Simulation summary

Task: estimate the rev-vdW-DF2 result for Zr2CI2 [R-3m].
Answer: monolayer ionization potential 3.92 eV, net magnetic moment per unit area of a freestanding monolayer 0 μB per nm², calculated band gap increase from bulk to freestanding monolayer 0.00 eV and work function difference ΔΦ between the two faces of a free-standing layer 0.00 eV